DFT results

r2SCAN predicts that intermetallic RaGa2 in P6/mmm has a states at the Fermi level per eV per atom of its element (Ra 6d) of 0.56, a states at the Fermi level per eV per atom of its element (Ga 4s) of 0.005 and a states at the Fermi level per eV per atom of its element (Ga 4p) of 0.58.